DFT results

- Ba4As2Se (space group Fd-3m, No. 227): r²SCAN+rVV10 phonon contribution to the entropy (T = 50 K) 70.7 J/(mol K), phonon contribution to the entropy (T = 100 K) 158.2 J/(mol K), phonon contribution to the entropy (T = 200 K) 268.8 J/(mol K), phonon contribution to the entropy (T = 298 K) 336.7 J/(mol K), phonon contribution to the entropy (T = 600 K) 457.1 J/(mol K), phonon contribution to the entropy (T = 1000 K) 546.0 J/(mol K)
- thallium(I) trithiocarbonate (Tl2CS3) (space group C2/c, No. 15): r²SCAN+rVV10 phonon contribution to the entropy (T = 50 K) 60.6 J/(mol K), phonon contribution to the entropy (T = 100 K) 117.0 J/(mol K), phonon contribution to the entropy (T = 200 K) 189.6 J/(mol K), phonon contribution to the entropy (T = 298 K) 237.6 J/(mol K), phonon contribution to the entropy (T = 600 K) 331.8 J/(mol K), phonon contribution to the entropy (T = 1000 K) 405.6 J/(mol K)
- SrB2S4 (space group R-3): r²SCAN phonon contribution to the entropy (T = 50 K) 28.0 J/(mol K), phonon contribution to the entropy (T = 100 K) 70.0 J/(mol K), phonon contribution to the entropy (T = 200 K) 136.5 J/(mol K), phonon contribution to the entropy (T = 298 K) 186.2 J/(mol K), phonon contribution to the entropy (T = 600 K) 289.8 J/(mol K), phonon contribution to the entropy (T = 1000 K) 374.5 J/(mol K)
- CoIrAsO6 (space group P-31c, No. 163): r²SCAN+U phonon contribution to the entropy (T = 50 K) 8.1 J/(mol K), phonon contribution to the entropy (T = 100 K) 34.2 J/(mol K), phonon contribution to the entropy (T = 200 K) 96.3 J/(mol K), phonon contribution to the entropy (T = 298 K) 153.9 J/(mol K), phonon contribution to the entropy (T = 600 K) 285.3 J/(mol K), phonon contribution to the entropy (T = 1000 K) 393.3 J/(mol K)